First-principles data

Within r2SCAN+D4, a two-dimensional crystal of gamma-GaSe (No. 160) (1 layer) is found to have a cleavage energy Ecl of 0.2 J m⁻². rhombohedral SrHgO2 (No. 166) was studied in DFT-PBEsol, where its K0 equals 62 GPa. Within an independent-particle absorption spectrum (r2SCAN, shifted to HSE06's gap), LiMg2TcN4 (Cmc21) is found to have a birefringence at 589 nm of 0.036, an optical constant n at 589 nm of 2.57 and a calculated energy of the absorption threshold above the fundamental gap of 0.05 eV. Within DFT-r2SCAN, rhombohedral TlMg(CO3)2 (No. 148) is found to have a ρ_calc of 5.10 g cm⁻³, a formation energy ΔEcp relative to the most competing phases of 51 meV atom⁻¹ and a cohesive energy Ec of 5.27 eV per atom. monoclinic KCrZr2O6 (No. 10) was studied in r2SCAN+U, where its ρ_calc equals 3.90 g cm⁻³ and its formation energy ΔEcp relative to the most competing phases equals 71 meV atom⁻¹. Cr2TcO6 (P42/mnm) was studied in r2SCAN+rVV10, where its average volume per atom equals 10 Å3/atom. Within DFT-r2SCAN, cubic CsSrF3 (No. 204) is found to have an average volume per atom of 22 Å3/atom. half-Heusler LiCdSb was studied in DFT-HSE06, where its high-frequency dielectric constant equals 15.06, its frequency of the softest optical mode at the Brillouin-zone center equals 136 cm-1 and its frequency of the highest optical mode at the Γ point (LO–TO splitting included) equals 221 cm-1.